{"compound": "cubic GaAs(110)/rhombohedral AlF3(10-14) heterojunction", "method": "r2SCAN+rVV10 with HSE06 band edges", "valence band offset of GaAs with respect to AlF3 [eV]": 7.30, "conduction band offset of GaAs with respect to AlF3 [eV]": -2.14}
{"compound": "ε-GaSe(0001)/cubic CeO2(111) heterojunction", "method": "r2SCAN+rVV10 with HSE06 band edges", "valence band offset of GaSe with respect to CeO2 [eV]": 1.31, "conduction band offset of GaSe with respect to CeO2 [eV]": -0.39}
{"compound": "tetragonal BaTe2(112)/orthorhombic BaTiO3(010) heterojunction", "method": "r2SCAN+rVV10 with HSE06 band edges", "valence band offset of BaTe2 with respect to BaTiO3 [eV]": 3.10, "conduction band offset of BaTe2 with respect to BaTiO3 [eV]": 0.66}
{"compound": "tetragonal WO3(001)/fluorite-type HgF2(100) heterojunction", "method": "r2SCAN+rVV10 with HSE06 band edges", "valence band offset of WO3 with respect to HgF2 [eV]": 0.798, "conduction band offset of WO3 with respect to HgF2 [eV]": -0.0224}
{"compound": "rock-salt KF(100)/orthorhombic RbO(011) heterojunction, lattice match 2", "method": "r2SCAN+rVV10 with HSE06 band edges", "valence band offset of KF with respect to RbO [eV]": -5.20, "conduction band offset of KF with respect to RbO [eV]": -0.294}
{"compound": "tetragonal AgAlS2(101)/cubic InAs(110) heterojunction", "method": "r2SCAN+rVV10 with HSE06 band edges", "valence band offset of AgAlS2 with respect to InAs [eV]": -1.05, "conduction band offset of AgAlS2 with respect to InAs [eV]": 1.85}
{"compound": "cubic AlP(110)/tetragonal ZnSnP2(110) heterojunction", "method": "r2SCAN+rVV10", "remark": "not checked against measurements", "valence band offset of AlP with respect to ZnSnP2 [eV]": -0.83, "conduction band offset of AlP with respect to ZnSnP2 [eV]": -0.24}
{"compound": "cubic InSb(100)/orthorhombic Si2CN4(100) heterojunction", "method": "r2SCAN+rVV10 with HSE06 band edges", "valence band offset of InSb with respect to Si2CN4 [eV]": 2.18, "conduction band offset of InSb with respect to Si2CN4 [eV]": -3.37}
{"compound": "cubic InAs(110)/cubic CdSe(110) heterojunction", "method": "r2SCAN+rVV10", "valence band offset of InAs with respect to CdSe [eV]": 0.70}
{"compound": "orthorhombic AlInN2(100) [wurtzite (11-20)]/orthorhombic CaBr2(110) heterojunction", "method": "r2SCAN+rVV10 with HSE06 band edges", "valence band offset of AlInN2 with respect to CaBr2 [eV]": 1.06, "conduction band offset of AlInN2 with respect to CaBr2 [eV]": -2.32}
{"compound": "Cmcm BaPdS2(110) on F-43m AlSb(110)", "method": "r2SCAN+rVV10 with HSE06 band edges", "valence band offset of BaPdS2 with respect to AlSb [eV]": -1.17, "conduction band offset of BaPdS2 with respect to AlSb [eV]": -1.52}
{"compound": "perovskite CaSnO3(010)/cubic SrTiO3(100) heterojunction", "method": "r2SCAN+rVV10 with HSE06 band edges", "valence band offset of CaSnO3 with respect to SrTiO3 [eV]": -0.656, "conduction band offset of CaSnO3 with respect to SrTiO3 [eV]": 0.216}
{"compound": "Fm-3m LaN(100) on Fm-3m NaI(110)", "method": "r2SCAN+rVV10 with HSE06 band edges", "valence band offset of LaN with respect to NaI [eV]": 2.12, "conduction band offset of LaN with respect to NaI [eV]": -1.71}
{"compound": "SiO2(101) [I-42d]/tetragonal SnO2(101) heterojunction, lattice match 2", "method": "r2SCAN+rVV10 with HSE06 band edges", "valence band offset of SiO2 with respect to SnO2 [eV]": -0.685, "conduction band offset of SiO2 with respect to SnO2 [eV]": 4.29}
{"compound": "cubic NbRuSb(110)/cubic CaSe(100) heterojunction", "method": "r2SCAN+rVV10 with HSE06 band edges", "valence band offset of NbRuSb with respect to CaSe [eV]": 1.53, "conduction band offset of NbRuSb with respect to CaSe [eV]": -0.322}
{"compound": "hexagonal ZnO(0001)A/benitoite-type BaTiSi3O9(0001) heterojunction", "method": "r2SCAN+rVV10 with HSE06 band edges", "valence band offset of ZnO with respect to BaTiSi3O9 [eV]": 1.20, "conduction band offset of ZnO with respect to BaTiSi3O9 [eV]": -1.34}